r2SCAN+U+rVV10 predicts that CaNiC2O6 in R-3, no. 148 has a volume of the unit cell (hexagonal axes) of 311.7 Å³ and a number of formula units Z of 3. DFT (r2SCAN) predicts that Cd8S7Se in P3m1, no. 156 has a cell volume of 412.9 Å³ and a number of atoms in the cell of 16. DFT (PBE) predicts that Al2NiRh in P4/mmm, no. 123 has a conventional cell volume of 51.42 Å³ and a number of atoms in the cell of 4. WC predicts that Nb2BC in Amm2, no. 38 has a volume of the unit cell of 85.96 Å³ and a number of atoms in the cell of 8. DFT (PBEsol) gives A-type holmium sesquioxide (remark: not the ground state) a unit cell volume of 65.39 Å³ and a number of formula units Z of 1. DFT (r2SCAN) gives Rh7Ba3P2 in R-3m, no. 166 a volume of the conventional unit cell (hexagonal axes, Z = 3) of 693.4 Å³ and a volume per atom of 19.26 Å³. hybrid DFT (HSE06) predicts that antifluorite dilithium sulfide has a unit cell volume (Z = 4) of 182.8 Å³ and a volume per atom of 15.23 Å³. DFT (r2SCAN) predicts that KPtP in P213 has a unit cell volume (Z = 4) of 269.2 Å³ and a volume per atom of 22.43 Å³. r2SCAN+D3(BJ) gives Re2SeTe3 in P-1 a unit cell volume of 295.0 Å³ and a number of formula units Z of 2. r2SCAN+rVV10 predicts that BiBrF2 in P21/m, no. 11 has a unit cell volume (8 atoms) of 169.4 Å³ and a volume per atom of 21.17 Å³. DFT (r2SCAN) predicts that Al2CrC2 in C2, no. 5 has a conventional cell volume of 229.6 Å³ and a number of atoms in the cell of 20. DFT (r2SCAN) gives Al2Mg3N4 in C2/c, no. 15 a unit cell volume of 388.4 Å³, a number of atoms in the cell of 36 and a volume per atom of 10.79 Å³. MACE-MPA-0 (machine-learned potential) gives stannic fluoride (SnF4) in I41md, no. 109 a unit-cell volume of 300.2 Å³ and a number of atoms in the cell of 20. DFT (r2SCAN) gives Ce6CsO12 in P-3m1, no. 164 a cell volume V (19 atoms) of 284.2 Å³ and a volume per atom of 14.96 Å³. DFT (LDA) predicts that AlIn3O6 in R3, no. 146 has a unit cell volume (hexagonal axes) of 338.0 Å³ and a number of formula units Z of 3. DFT (PBE) gives WHfGe2Si2 in C2, no. 5 a unit-cell volume of 191.9 Å³ and a number of formula units Z of 2.